{"formula": "MoS2TaTe2", "sg": "P-6m2", "xc": "DFT-LDA", "conventional cell volume [Å³]": 125.0, "number of atoms in the cell": 6}
{"formula": "CuSn4", "sg": "Ccce", "xc": "PET-MAD-S 1.6 (machine-learned potential)", "remark": "doubtful", "conventional cell volume (Z = 4) [Å³]": 498.6}
{"formula": "CHf4N3", "sg": "Pm-3m", "xc": "DFT (PBEsol)", "conventional cell volume (8 atoms) [Å³]": 93.25, "volume per atom [Å³]": 11.66}
{"formula": "LaSbO4", "sg": "I41/a", "xc": "HSE06 hybrid DFT", "conventional cell volume (Z = 4) [Å³]": 343.2}